DFT results

Pa-3 MgSe2(110) on R-3m YOF(0001) / r²SCAN+rVV10 with HSE06 band edges / valence offset (film less substrate): 2.52 eV / conduction offset (film less substrate): -1.47 eV
Sr3Ga2SnGe (space group Imm2, orthorhombic) / HSE / lowest optical phonon at the zone centre (negative if imaginary): 53.18 cm⁻¹
SnWO4 (space group P213) / r²SCAN / mean on site force constant (Sn): 130 N/m / mean on site force constant (W): 1050 N/m / mean on site force constant (O): 259 N/m
BaAgScTe2Se (space group Cmcm) / r²SCAN+rVV10 / bulk modulus: 47 GPa